Calculated properties

According to DFT (PBEsol), LaPt3Al2 (space group P6/mmm) has a conventional cell volume of 107.1 Å³ and a number of formula units Z of 1. At the GAM level, chalcopyrite MgSiP2 (space group I-42d) shows a conventional cell volume of 330.6 Å³ and a number of atoms in the cell of 16. At the DFT (PBEsol) level, PbNi2F6 (space group P-31m) shows a conventional cell volume of 125.2 Å³, a number of formula units Z of 1 and a volume per atom of 13.91 Å³. According to PET-OMat-S (machine-learned potential), tetragonal IrPt₂Sn (space group P4/mmm) has a conventional cell volume of 65.38 Å³, a number of formula units Z of 1 and a volume per atom of 16.34 Å³. According to BLYP, gamma′-Ni3Al (space group Pm-3m) has a conventional cell volume (4 atoms) of 47.20 Å³. According to r2SCAN+rVV10, orthorhombic HgI₄ (space group Cmcm) has a conventional cell volume (20 atoms) of 825.6 Å³. At the r2SCAN meta-GGA level, monoclinic Li₂Bi₂SeS (space group Pm) shows a conventional cell volume of 156.6 Å³ and a number of atoms in the cell of 6. At the optB86b-vdW level, monoclinic ZnIn₂Se₂S₂ (space group C2) shows a conventional cell volume of 356.2 Å³ and a number of atoms in the cell of 14. At the CHGNet 0.3.0 (machine-learned potential) level, tetragonal zirconium monosulfide (ZrS) (space group I4₁md) shows a conventional cell volume of 146.0 Å³ and a number of formula units Z of 4. At the PET-OMat-S (machine-learned potential) level, rhombohedral ordered Rb₀.₈K₀.₂H (space group R3̄m) shows a conventional cell volume (hexagonal axes) of 802.3 Å³, a number of atoms in the cell of 30 and a volume per atom of 26.74 Å³. According to PBE+U, tetragonal Rb₂V₅O₁₃ (space group I4mm) has a conventional cell volume (40 atoms) of 732.8 Å³ and a volume per atom of 18.32 Å³. According to PET-MAD-S 1.6 (machine-learned potential), tetragonal Ni₄Se₃O (space group I4̄2m) has a conventional cell volume (Z = 2) of 247.7 Å³ and a volume per atom of 15.48 Å³. According to r2SCAN meta-GGA, tetragonal RaAcPt₂ (space group I4₁/amd) has a conventional cell volume of 513.6 Å³ and a number of formula units Z of 4. According to MACE-MPA-0+D3(BJ) (machine-learned potential), orthorhombic Na₂PtS₂ (space group Immm) has a conventional cell volume of 188.2 Å³ and a number of formula units Z of 2. At the DFT (PBEsol) level, SrMgPd2Cd (space group I-4m2) shows a conventional cell volume of 217.8 Å³ and a number of atoms in the cell of 10. According to r2SCAN meta-GGA, CoBe3 (space group P3m1) has a conventional cell volume of 97.68 Å³, a number of atoms in the cell of 12 and a volume per atom of 8.140 Å³. According to r2SCAN meta-GGA, tetragonal Tl₄HgTe₃ (space group I4/mcm) has a conventional cell volume (32 atoms) of 1010 Å³ and a volume per atom of 31.56 Å³. According to r2SCAN meta-GGA, monoclinic Cs₂Al₂CH₂Te₃ (space group P2/c) has a conventional cell volume (80 atoms) of 2418 Å³ and a volume per atom of 30.23 Å³. According to PW91, aluminium (Al) has a conventional cell volume of 66.29 Å³ and a number of atoms in the cell of 4. According to DFT (PBEsol), triclinic Be₄La₂YScO₁₀ (space group P1) has a conventional cell volume (Z = 1) of 191.7 Å³ and a volume per atom of 10.65 Å³. At the DFT (PBE) level, tetragonal PbSb₂Te₄ (space group I4̄m2) shows a conventional cell volume (14 atoms) of 493.2 Å³ and a volume per atom of 35.23 Å³. At the HSE06 hybrid DFT level, hexagonal calcium nitride chloride (Ca₂NCl) (space group P6₃/mmc) shows a conventional cell volume (8 atoms) of 152.8 Å³. According to PET-OMAD-S (machine-learned potential), orthorhombic ordered Hf₀.₅Ti₁.₅N (space group Amm2) has a conventional cell volume of 153.6 Å³ and a number of atoms in the cell of 12. According to BLYP, orthorhombic Cu₂CdSiS₄ (space group Pmn2₁) has a conventional cell volume of 333.4 Å³, a number of formula units Z of 2 and a volume per atom of 20.84 Å³. At the DFT (PBEsol) level, rhombohedral InWN₃ (space group R3c) shows a conventional cell volume (hexagonal axes, Z = 6) of 359.0 Å³ and a volume per atom of 11.97 Å³. According to HSE06 hybrid DFT, LiCl (space group F-43m) has a conventional cell volume of 164.7 Å³ and a number of formula units Z of 4. At the r2SCAN meta-GGA level, orthorhombic LiCuAl₂ (space group Cmmm) shows a conventional cell volume (Z = 10) of 608.8 Å³. At the revPBE level, monoclinic iodine(I) chloride (ICl) (space group P2₁/c) (remark: it relaxed far from the starting structure) shows a conventional cell volume (Z = 8) of 1161 Å³. According to r2SCAN meta-GGA, orthorhombic hafnium diphosphide (HfP₂) (space group Pnma) has a conventional cell volume of 196.8 Å³ and a number of atoms in the cell of 12. At the Stillinger-Weber (force field) level, trigonal Zn₂STe (space group P3m1) shows a conventional cell volume of 97.12 Å³, a number of formula units Z of 1 and a volume per atom of 24.28 Å³. According to LDA+U, tetragonal KCsClI (space group P4/mmm) has a conventional cell volume of 169.1 Å³ and a number of formula units Z of 1. According to PET-OMat-S (machine-learned potential), cubic VFeSb has a conventional cell volume of 193.9 Å³ and a number of formula units Z of 4.